First-principles data

We ran evGW0 from r2SCAN on AgP2 (silver diphosphide) (P2_1/c) and found that its evGW0 direct band gap is 1.32 eV.

When Sc3AlO6 (R-3) is calculated with evGW0 from r2SCAN, the evGW0 direct band gap is 7.78 eV.

We ran evGW0 from r2SCAN on ReAlGe (P4/nmm) and found that its evGW0 direct band gap is 1.09 eV.